Computed values

Crystal	Space group	Theory	Remark	Unit-cell volume [Å³]	Number of formula units Z
CoGeO2	Cm	rev-vdW-DF2	not the ground state	175.2	4
Fe(CN)2	P42/mnm	r²SCAN+rVV10	-	115.7	2